Within r2SCAN, scandium zinc aluminum germanide (Sc₃ZnAl₃Ge₂) (#189) is found to have a Sc-site V_zz of 0.76 ×10²¹ V/m², a Sc quadrupolar asymmetry parameter η_Q of 0.38, a size of the Sc NMR quadrupolar coupling C_Q of 4.07 MHz, a Sc NQR frequency ν_NQR (highest line) of 0.858 MHz, a Zn-site V_zz of -1.98 ×10²¹ V/m² and a Zn quadrupolar asymmetry parameter η_Q of 0.00.

potassium thallium protactinium chloride (KTlPaCl₆) (#163) was studied in r2SCAN+rVV10, where its K-site V_zz equals 0.85 ×10²¹ V/m², its K quadrupolar asymmetry parameter η_Q equals 0.00, its size of the K NMR quadrupolar coupling C_Q equals 1.23 MHz, its K NQR frequency ν_NQR (highest line) equals 0.617 MHz, its Tl-site V_zz equals 5.10 ×10²¹ V/m² and its Tl quadrupolar asymmetry parameter η_Q equals 0.00.

Within r2SCAN, Li6AsS5I (Cc) is found to have an As-site V_zz of 0.56 ×10²¹ V/m², an As quadrupolar asymmetry parameter η_Q of 0.51, a size of the As NMR quadrupolar coupling C_Q of 4.19 MHz, an As NQR frequency ν_NQR (highest line) of 2.18 MHz, an I-site V_zz of 2.29 ×10²¹ V/m² and an I quadrupolar asymmetry parameter η_Q of 0.78.

Within r2SCAN+rVV10, C₁₂H₈N₂O₆S (#4) is found to have a S-site V_zz of 2.30 ×10²¹ V/m², a S quadrupolar asymmetry parameter η_Q of 0.56, a size of the S NMR quadrupolar coupling C_Q of 3.86 MHz and a S NQR frequency ν_NQR (highest line) of 2.03 MHz.

rubidium cerium tungsten oxide (Rb₂CeW₃O₁₂) (#166) was studied in r2SCAN, where its W-site V_zz equals -23.5 ×10²¹ V/m² and its W quadrupolar asymmetry parameter η_Q equals 0.40.

RbSbBr₆ (#15) was studied in r2SCAN+rVV10, where its Rb-site V_zz equals -0.96 ×10²¹ V/m², its Rb quadrupolar asymmetry parameter η_Q equals 0.07, its size of the Rb NMR quadrupolar coupling C_Q equals 3.09 MHz, its Rb NQR frequency ν_NQR (highest line) equals 1.55 MHz, its Sb-site V_zz equals 1.89 ×10²¹ V/m² and its Sb quadrupolar asymmetry parameter η_Q equals 0.36.

Within r2SCAN, titanium rhodium iridium germanide (TiRhIrGe) (#119) is found to have a Ti-site V_zz of -2.58 ×10²¹ V/m², a Ti quadrupolar asymmetry parameter η_Q of 0.00, a size of the Ti NMR quadrupolar coupling C_Q of 15.4 MHz, a Ti NQR frequency ν_NQR (highest line) of 3.30 MHz and a Rh quadrupolar asymmetry parameter η_Q of 0.00.

Within r2SCAN+rVV10, SrEu₂SbI₃ (#123) is found to have a Sr-site V_zz of -7.08 ×10²¹ V/m², a Sr quadrupolar asymmetry parameter η_Q of 0.00, a size of the Sr NMR quadrupolar coupling C_Q of 52.2 MHz, a Sr NQR frequency ν_NQR (highest line) of 8.70 MHz, a Eu-site V_zz of -15.4 ×10²¹ V/m² and a Eu quadrupolar asymmetry parameter η_Q of 0.03.

Na2ICl (R-3m) was studied in r2SCAN+rVV10, where its Na-site V_zz equals 0.065 ×10²¹ V/m², its Na quadrupolar asymmetry parameter η_Q equals 0.00, its size of the Na NMR quadrupolar coupling C_Q equals 0.163 MHz, its Na NQR frequency ν_NQR (highest line) equals 0.082 MHz, its I-site V_zz equals 9.39 ×10²¹ V/m² and its I quadrupolar asymmetry parameter η_Q equals 0.00.

Within r2SCAN+rVV10, C₈H₈N₂S (#2) is found to have a S-site V_zz of 14.0 ×10²¹ V/m², a S quadrupolar asymmetry parameter η_Q of 0.03, a size of the S NMR quadrupolar coupling C_Q of 23.5 MHz and a S NQR frequency ν_NQR (highest line) of 11.8 MHz.

La₂Pt₄GeSb₃ (#115) was studied in r2SCAN, where its La-site V_zz equals -0.79 ×10²¹ V/m², its size of the La NMR quadrupolar coupling C_Q equals 3.96 MHz, its La NQR frequency ν_NQR (highest line) equals 0.846 MHz, its Ge-site V_zz equals -7.47 ×10²¹ V/m² and its Ge quadrupolar asymmetry parameter η_Q equals 0.00.

NaCdZr2F11 (C2/m) was studied in r2SCAN, where its Zr-site V_zz equals 8.54 ×10²¹ V/m², its Zr quadrupolar asymmetry parameter η_Q equals 0.53, its size of the Zr NMR quadrupolar coupling C_Q equals 36.4 MHz and its Zr NQR frequency ν_NQR (highest line) equals 10.4 MHz.

lanthanum copper silicide (LaCu₉Si₄) (#140) was studied in r2SCAN, where its La-site V_zz equals -1.15 ×10²¹ V/m², its La quadrupolar asymmetry parameter η_Q equals 0.00, its size of the La NMR quadrupolar coupling C_Q equals 5.71 MHz, its La NQR frequency ν_NQR (highest line) equals 1.22 MHz, its Si-site V_zz equals 1.61 ×10²¹ V/m² and its Si quadrupolar asymmetry parameter η_Q equals 0.71.

Within r2SCAN, lithium dysprosium germanide (LiDyGe) (#189) is found to have a Li-site V_zz of 0.05 ×10²¹ V/m², a Li quadrupolar asymmetry parameter η_Q of 0.22, a size of the Li NMR quadrupolar coupling C_Q of 0.046 MHz and a Li NQR frequency ν_NQR (highest line) of 0.023 MHz.

the Sc-Pd-Ga compound Sc₁₁Pd₄Ga₉ (#65) was studied in r2SCAN, where its Pd-site V_zz equals 12.1 ×10²¹ V/m², its Pd quadrupolar asymmetry parameter η_Q equals 0.62, its size of the Pd NMR quadrupolar coupling C_Q equals 193 MHz and its Pd NQR frequency ν_NQR (highest line) equals 54.3 MHz.

KSr₂SbBr₈ (#10) was studied in r2SCAN+rVV10, where its K-site V_zz equals 1.53 ×10²¹ V/m², its K quadrupolar asymmetry parameter η_Q equals 0.77, its size of the K NMR quadrupolar coupling C_Q equals 2.22 MHz, its K NQR frequency ν_NQR (highest line) equals 1.22 MHz, its Sr-site V_zz equals -2.14 ×10²¹ V/m² and its Sr quadrupolar asymmetry parameter η_Q equals 0.96.

eta-Mo₄Co₂C was studied in r2SCAN, where its Co-site V_zz equals -0.79 ×10²¹ V/m², its Co quadrupolar asymmetry parameter η_Q equals 0.00, its size of the Co NMR quadrupolar coupling C_Q equals 8.05 MHz, its Co NQR frequency ν_NQR (highest line) equals 1.73 MHz, its C-site V_zz equals -0.09 ×10²¹ V/m² and its C quadrupolar asymmetry parameter η_Q equals 0.00.

Within r2SCAN+U, quadruple perovskite YCu₃Fe₄O₁₂ (#204) is found to have an Y-site V_zz of 0.00 ×10²¹ V/m², a Cu-site V_zz of -13.7 ×10²¹ V/m², a Cu quadrupolar asymmetry parameter η_Q of 0.26, a size of the Cu NMR quadrupolar coupling C_Q of 72.7 MHz, a Cu NQR frequency ν_NQR (highest line) of 36.8 MHz and a Fe-site V_zz of -0.87 ×10²¹ V/m².

SrLaVO4 (Cc) was studied in r2SCAN+U, where its Sr-site V_zz equals -5.58 ×10²¹ V/m², its Sr quadrupolar asymmetry parameter η_Q equals 0.27, its size of the Sr NMR quadrupolar coupling C_Q equals 41.2 MHz, its Sr NQR frequency ν_NQR (highest line) equals 6.82 MHz, its La-site V_zz equals -12.5 ×10²¹ V/m² and its La quadrupolar asymmetry parameter η_Q equals 0.20.

Within r2SCAN, Y2Zr2O5Se2 (I4/mmm) is found to have a Se-site V_zz of -0.25 ×10²¹ V/m² and a Se quadrupolar asymmetry parameter η_Q of 0.00.

Within r2SCAN, thallium calcium hafnium fluoride (TlCaHfF₇) (#63) is found to have a Tl-site V_zz of -6.63 ×10²¹ V/m², a Tl quadrupolar asymmetry parameter η_Q of 0.62, a Ca-site V_zz of -1.44 ×10²¹ V/m², a Ca quadrupolar asymmetry parameter η_Q of 0.82, a size of the Ca NMR quadrupolar coupling C_Q of 1.42 MHz and a Ca NQR frequency ν_NQR (highest line) of 0.283 MHz.

Within r2SCAN, strontium hafnium ruthenium oxide (Sr₂HfRuO₆) (#225) is found to have a Sr-site V_zz of 0.00 ×10²¹ V/m², a Hf-site V_zz of 0.00 ×10²¹ V/m², a Ru-site V_zz of 0.00 ×10²¹ V/m², an O-site V_zz of 4.59 ×10²¹ V/m², an O quadrupolar asymmetry parameter η_Q of 0.00 and a size of the O NMR quadrupolar coupling C_Q of 2.84 MHz.

Within r2SCAN, the Mg-In-Sn compound Mg₈In₃Sn₂ (#65) is found to have a Sn-site V_zz of 6.59 ×10²¹ V/m² and a Sn quadrupolar asymmetry parameter η_Q of 0.24.

the Ba-Cu compound Ba₂Cu (#139) was studied in r2SCAN+rVV10, where its Ba-site V_zz equals -1.11 ×10²¹ V/m², its Ba quadrupolar asymmetry parameter η_Q equals 0.00, its size of the Ba NMR quadrupolar coupling C_Q equals 6.32 MHz, its Ba NQR frequency ν_NQR (highest line) equals 3.16 MHz, its Cu-site V_zz equals 0.99 ×10²¹ V/m² and its Cu quadrupolar asymmetry parameter η_Q equals 0.00.